1. N2O4 (P21/c): r2SCAN+rVV10 volume of the unit cell 145.9 Å³, number of atoms in the cell 12
2. HgCl (mercury chloride) (I4/mmm): SCAN volume of the unit cell (8 atoms) 224.9 Å³
3. Br2F6NpTl3 (P-3m1): r²SCAN volume of the unit cell (Z = 1) 282.0 Å³
4. ScSi2 (scandium silicide) (P6/mmm): r²SCAN volume of the unit cell 50.60 Å³, number of formula units Z 1